Calculated properties

cubic TiNi4SiO8 (F-43m, No. 216)
functional: mBJ
remark: another spin order may be lower
magnetic moment per formula unit: 8.00 μB

orthorhombic CuNd2RbS4 (Cmcm, No. 63)
functional: r2SCAN
remark: 4f moments left out
total spin moment: 0.00 μB/formula unit

YSi3N5 (P21)
functional: PBE
magnetic moment per formula unit: 0.00 μB

L12 GaFe3
functional: LDA
magnetic moment: 6.45 μB per formula unit

rhombohedral Ti3La4O12 (R-3, No. 148)
functional: r2SCAN
total spin moment: 0.00 μB per formula unit

rhombohedral NiK3Ge5 (R32, No. 155)
functional: r2SCAN
total magnetic moment per formula unit: 0.00 Bohr magnetons

hexagonal GaFe3Te2 (P63/mmc, No. 194)
functional: PBE
total spin moment: 5.89 μB per formula unit

triclinic MnSi8As7S8 (P1, No. 1)
functional: r²SCAN+rVV10
remark: the magnetic order is undecided
magnetic moment: 4.00 μB per formula unit

tetragonal MgAg2GeTe4 (I-4, No. 82)
functional: r2SCAN
total spin moment: 0.00 μB per formula unit

orthorhombic Y2CoCH2 (Immm, No. 71)
functional: r2SCAN
net magnetic moment: 0.00 μB/formula unit

tetragonal Ir4Fe (I4/m, No. 87)
functional: r2SCAN
magnetic moment: 0.00 μB per formula unit

tetragonal Au2Y5Sb (I4/mcm, No. 140)
functional: PBE
magnetic moment per formula unit: 0.00 μB

rhombohedral RuCo3O6 (R3, No. 146)
functional: r²SCAN+U
magnetic moment: 3.0 μB per formula unit

trigonal TaHfC (P3m1, No. 156)
functional: r2SCAN
remark: the magnetic order is undecided
magnetic moment: 0.4 μB/formula unit

cubic Ag2Na (Fd-3m, No. 227)
functional: r2SCAN
total spin moment: 0.00 μB/formula unit

rhombohedral Fe4NiMgO8 (R3m, No. 160)
functional: LAK
remark: not the ground state
net magnetic moment: 22.00 μB per formula unit

double perovskite NbHoBa2O6
functional: r2SCAN
remark: 4f moments left out
total magnetic moment: 0.00 μB per formula unit

monoclinic Ir2Mn2LaAs12 (C2/m, No. 12)
functional: PBE
remark: another spin order may be lower
magnetic moment per formula unit: 0.99 μB

GdIn3 (Pm-3m)
functional: rev-vdW-DF2
remark: in its own antiferromagnetic order
magnetic moment: 0.00 μB per formula unit

rhombohedral Lu3LaO6 (R-3, No. 148)
functional: r²SCANh
magnetic moment: 0.00 μB/formula unit

V3O6(AsO4) (P-4m2)
functional: r²SCAN+U
net moment per formula unit: 0.00 μB

Zr9Ga2C6 (P2/m)
functional: r2SCAN
magnetic moment: 0.00 μB per formula unit

tetragonal CuBS2 (P-4m2, No. 115)
functional: r2SCAN
net magnetic moment: 0.00 μB per formula unit

triclinic Mo2MgCuN3 (P1, No. 1)
functional: r2SCAN
total spin moment: 0.00 μB per formula unit